Computed values

C1 Ge2 Si3 Sn2 (Pm, no. 6) by PBEsol -> unit cell volume 168.0 Å³, number of atoms in the cell 8
Ge1 Si1 (Pmna, no. 53) by HSE06 -> unit-cell volume (8 atoms) 171.4 Å³